Task: estimate the r2SCAN+D3(BJ) result for Cu1 In1 Pd2 [#187] (on the lattice of Ag2CuIn).
Answer: ⟨v_F⟩ 6.638 10⁵ m/s

Task: estimate the r²SCAN result for Au1 Gd1 Pt1 [#62].
Answer: formation energy from the elements -0.90 eV per atom

Q: What does r²SCAN give for Ag2 Al3 Pd1 Y3 [#189]?
A: The net magnetic moment μ is 0.00 μ_B/atom.

Q: What does r²SCAN give for Ge1 Ir3 Mg2 [#65]?
A: The mean atomic volume is 14.3 Å^3/atom.

Task: estimate the r2SCAN+rVV10 result for Ge1 Mn4 Rh5 [#166].
Answer: volumetric mass density 9.74 g cm⁻³, E_hull (compound itself excluded from the hull) -8 meV/atom, cohesive energy E_c 5.23 eV per atom and density of states at the Fermi energy 0.32 per eV per atom

Task: estimate the r²SCAN result for fluorite-type CuAl2.
Answer: r2SCAN resistivity of a square wire of width 8 nm at 300 K 12.6 μΩ cm

Task: estimate the HSE06 result for As1 Cl6 Rb1 [#148].
Answer: computed minimum vertical gap between the valence and conduction bands 2.65 eV

Q: What does PBEsol give for frankdicksonite (BaF2)?
A: The electron effective mass m* is 0.48 m_0.